First-principles data

r2SCAN meta-GGA gives ThAsS (P4/nmm) a magnitude of C_Q(As) of 157 MHz, a max. NQR freq. (As) of 78.5 MHz, a V_zz(S) of -2.49 ×10²¹ V/m², a (V_xx − V_yy)/V_zz at the S site of 0.00, a magnitude of C_Q(S) of 4.18 MHz and a max. NQR freq. (S) of 2.09 MHz.